Simulation summary

[PBEsol+DMFT] Ag3IrRu4 [P3m1]: Sommerfeld coefficient = 14.256 mJ/(mol K²)
[PBEsol+DMFT] C2Cr2NTa [Amm2]: Sommerfeld coefficient = 4.506 mJ/(mol K²)
[PBEsol+DMFT] AlGaN2V12 [R-3]: Sommerfeld coefficient = 47.39 mJ/(mol K²)
[PBEsol+DMFT] C2TaV [Pmmn]: Sommerfeld coefficient = 5.204 mJ/(mol K²)
[PBEsol+DMFT] CaGeRhSi2 [I4mm], (100) surface, film 6.2 angstroms in thickness: Sommerfeld coefficient = 6.410 mJ/(mol K²)
[PBEsol+DMFT] NiHfAs2 [P4/nmm]: Sommerfeld coefficient = 3.192 mJ/(mol K²)
[PBEsol+DMFT] Al2Fe6Pb3Sn [Imm2], P = 9 GPa: Sommerfeld coefficient = 345.1 mJ/(mol K²)
[PBEsol+DMFT] CoTi2Se4 [C2/m]: Sommerfeld coefficient = 27.454 mJ/(mol K²)
[PBEsol+DMFT] NbCo3 [R-3m]: Sommerfeld coefficient = 11.212 mJ/(mol K²)
[PBEsol+DMFT] 2H-vanadium(IV) selenide (VSe2): Sommerfeld coefficient = 15.219 mJ/(mol K²)
[PBEsol+DMFT] Co4S3Sb4Te [P1]: Sommerfeld coefficient = 5.95 mJ/(mol K²)
[PBEsol+DMFT] Co4NiPd [P-6m2], (11-20) surface, film 3.8 angstroms in thickness: Sommerfeld coefficient = 262.62 mJ/(mol K²)
[PBEsol+DMFT] AlCoS7Y3 [P63]: Sommerfeld coefficient = 36.06 mJ/(mol K²)
[PBEsol+DMFT] Mn5Pt [Cmmm]: Sommerfeld coefficient = 72.72 mJ/(mol K²)
[PBEsol+DMFT] CsCl-type iron monosilicide (FeSi), P = 12 GPa: Sommerfeld coefficient = 2.032 mJ/(mol K²); vs expt.: FeSi (cubic, P213): Sommerfeld coefficient = 5.1 mJ/(mol K²) (linear term below 0.1 K, from defect-induced carriers)
[PBEsol+DMFT] SrMoNO2 [P4/mmm]: Sommerfeld coefficient = 3.515 mJ/(mol K²)
[PBEsol+DMFT] Al3NiRu4 [P4/mmm]: Sommerfeld coefficient = 16.688 mJ/(mol K²)
[PBEsol+DMFT] MoTa2W2 [I4mm], uniaxial [100] strain of +1%: Sommerfeld coefficient = 5.815 mJ/(mol K²)
[PBEsol+DMFT] CaFe2PSi, (100) thin film, about 8 Å thick, with yttrium in place of the outermost calcium (remark: doubtful: the cells may differ in a second way, such as a distortion that only some of them made, so their differences needn't come from the stated change): Sommerfeld coefficient = 22.815 mJ/(mol K²)
[PBEsol+DMFT] O4PdTc [P21/c], keeping the MnPdO4 lattice: Sommerfeld coefficient = 14.670 mJ/(mol K²)
[PBEsol+DMFT] Co8MoTi2W [P3m1], P = 6 GPa: Sommerfeld coefficient = 76.22 mJ/(mol K²)
[PBEsol+DMFT] Fe6Ga2N [P4/mmm], +0.8% biaxial strain in the (001) plane: Sommerfeld coefficient = 174.24 mJ/(mol K²)
[PBEsol+DMFT] AgAu2Ba4CuO8 [I4/mmm] (remark: doubtful: the cells may be in different spin or electronic states, so their differences needn't come from the stated change): Sommerfeld coefficient = 36.74 mJ/(mol K²)
[PBEsol+DMFT] HfSeTe3V [Pm], keeping the HfNbSeTe3 lattice: Sommerfeld coefficient = 38.970 mJ/(mol K²)
[PBEsol+DMFT] AgNi2Sn4 [R-3m], (0001) surface, film 8.8 angstroms in thickness: Sommerfeld coefficient = 14.378 mJ/(mol K²)
[PBEsol+DMFT] BaNbO6SrTi [F-43m]: Sommerfeld coefficient = 8.48 mJ/(mol K²)
[PBEsol+DMFT] NbO6Sr2Ti [I4/m], uniaxial [110] strain of +3%: Sommerfeld coefficient = 8.07 mJ/(mol K²)
[PBEsol+DMFT] S4Ti5 [I4/m]: Sommerfeld coefficient = 21.087 mJ/(mol K²)
[PBEsol+DMFT] Sc4TiAs5, (100) film, about 8 Å thick ({310} on the underlying cubic axes), with Lu for the outermost Sc: Sommerfeld coefficient = 9.07 mJ/(mol K²)
[PBEsol+DMFT] Y4PdNi2Zn [R-3m]: Sommerfeld coefficient = 18.928 mJ/(mol K²)
[PBEsol+DMFT] MoMnFeGa [F-43m]: Sommerfeld coefficient = 2.320 mJ/(mol K²)
[PBEsol+DMFT] MoV6W5 [Immm]: Sommerfeld coefficient = 24.83 mJ/(mol K²)